First-principles data

| Formula | Space group | System | Functional | Remark | Result |
|---|---|---|---|---|---|
| Li₂Ti₆O₁₃ | C2/m, #12 | - | r²SCAN | - | elastic constant (C46) -0.2 GPa |
| ordered MgBr₀.₅Cl₁.₅ | R3̄m, #166 | Br self-interstitial (Brᵢ) | r²SCAN+rVV10 with HSE06 band edges | - | unpaired electrons (charge +1) 0.00; unpaired electrons (charge 0) 1; unpaired electrons (charge -1) 0.00 |
| RbPdNp2S4 | Cmcm | - | r²SCAN | - | mean Bader charge (Rb) 0.81 e; mean Bader charge (Pd) -0.01 e; mean Bader charge (Np) 1.89 e; mean Bader charge (S) -1.14 e |
| Ag₂CdSiSe₂S₂ | C2, #5 | - | HSE06 + spin-orbit coupling | - | undoped carriers of each sign (900 K) 1.1e+15 per cm³ |
| Ca₂LaInTe₄ | I4/mmm, #139 | - | r²SCAN | - | density 5.08 g/cm³; energy above competing phases 75 meV/atom; cohesive energy 4.00 eV/atom |
| Sc₂ZrCo₂ | C2/c, #15 | - | r²SCAN | - | field gradient Vzz (Sc) 2.27 ×10²¹ V/m²; field gradient's asymmetry (Sc) 0.85; quadrupole coupling size (Sc) 12.0 MHz; highest NQR line (Sc) 2.38 MHz; field gradient Vzz (Zr) -7.71 ×10²¹ V/m²; field gradient's asymmetry (Zr) 0.72 |
| pyrochlore Gd₂Mn₂O₇ | - | - | r²SCAN+U | - | site moments (Gd) 6.81 μB; site moments (Mn) 2.74 μB |
| Y₃Ga₄Al₇ | C2/m, #12 | - | r²SCAN | - | states at the Fermi level per eV per atom of its element (Y 4d) 0.41; states at the Fermi level per eV per atom of its element (Ga 4s) 0.069; states at the Fermi level per eV per atom of its element (Ga 4p) 0.17; states at the Fermi level per eV per atom of its element (Al 3p) 0.14 |
| CaRh₂O₄ | Pnma, #62 | temp. 600 K | r²SCAN | - | frequency below which heat is carried (50%) 94 cm-1; frequency below which heat is carried (90%) 219 cm-1 |
| ordered Hg₀.₂₅Cd₀.₇₅Cl₂ | R3̄m, #166 | O replacing Cl (O_Cl), 18h position, fractional coordinates 0.16, 0.84, 0.58 | r²SCAN+rVV10 with HSE06 band edges | - | emission width at 300 K (electron capture at charge 0) 0.56 eV |
| gamma-TiAl | P4/mmm, #123 | - | r²SCAN | the magnetic order is undecided | largest atomic moment 0.36 μB; magnetisation 0.00 T; size of the spin polarisation at Fermi level 0.00 %; lead of parallel spins over the best other order -1 meV per magnetic atom |
| La₂Te₄SeS | Amm2, #38 | - | r²SCAN+rVV10 | - | layer spacing in the crystal 12.72 Å; shortest contact between layers 4.31 Å |
| CaIr₂B₂ | Fddd, #70 | - | r²SCAN | - | resistivity times mean free path along worst axis 65.4 ×10⁻¹⁶ Ω m² |
| CaAg₁₀Ga₂ | Fmmm, #69 | - | r²SCAN | - | mean Bader charge (Ca) 1.46 e; mean Bader charge (Ag) -0.17 e; mean Bader charge (Ga) 0.13 e |
| PaF4 | P-421c | - | HSE06 | - | sizes of the largest moments within atomic spheres (Pa) 0.82 μB |
| KNi(SeO₄)₂ | P1̄, #2 | - | r²SCAN+U | - | net magnetic moment 0.00 μB per atom |
| Y₂MnO₅ | C2/m, #12 | temperature: 300 | Boltzmann equation in r²SCAN | - | mean width of the phonons, as a share of their frequency, at 300 K by the Boltzmann equation in r2SCAN 0.96 %; share of the lattice thermal conductivity that is tunnelling between modes at 300 K by the Boltzmann equation in r2SCAN 2.29 % |
| IrAu₂Zn₆ | C2/m, #12 | - | r²SCAN | - | shear modulus 45.0 GPa; Young's modulus 122 GPa; Poisson ratio 0.36; density 12.4 g/cm³; hydrostatic bulk modulus 143 GPa; universal anisotropy index 2.4 |
| InAl₄P₃As₂ | R3m, #160 | external pressure of 1.5 GPa | r²SCAN | - | volume 22.1 Å³ per atom |
| Zr₈In₄Zn₃Ga | I4/mmm, #139 | - | PET-OMat-S (machine-learned potential) | without LO-TO splitting | highest zone-center phonon frequency 227 cm⁻¹ |
| C₄H₁₀N₂O₁₀Zn | C2/c, #15 | - | r²SCAN+rVV10 | - | hole mass (at 16° from [10−1]) 6.9 m_e; hole mass (at 2° from [101]) 9.7 m_e; hole mass (along b) 12 m_e |
| a-Al₀.₇₂Ti₀.₁₉Mg₀.₀₉O₁.₅₅ | - | - | r²SCAN+rVV10 | a learned potential made the glass | density 3.31 g/cm³ |
| CaCuAuSi2 | I-4m2 | - | r²SCAN | - | mean Bader basin volume (Ca) 13.2 Å³; mean Bader basin volume (Cu) 14.7 Å³; mean Bader basin volume (Au) 23.7 Å³; mean Bader basin volume (Si) 17.8 Å³ |
| orthorhombic ZnSb | - | H interstitial (Hᵢ), at the defect's most favorable μ limit | r²SCAN with HSE06 band edges | - | formation energy with Fermi level at valence band top (charge +1) 1.55 eV; formation energy with Fermi level at valence band top (charge -1) 1.89 eV |